DFT results

When melt-quenched amorphous hafnium lanthanum tantalum oxide (Hf<sub>0.55</sub>La<sub>0.36</sub>Ta<sub>0.09</sub>O<sub>1.865</sub>) is calculated with r2SCAN+rVV10 (remark: a learned potential made the glass), the harmonic specific heat at 100 K is 0.133 J/(g K), the harmonic specific heat at 150 K is 0.191 J/(g K), the harmonic specific heat at 200 K is 0.235 J/(g K), the harmonic specific heat at 250 K is 0.267 J/(g K), the harmonic specific heat at 300 K is 0.289 J/(g K) and the harmonic specific heat at 400 K is 0.318 J/(g K).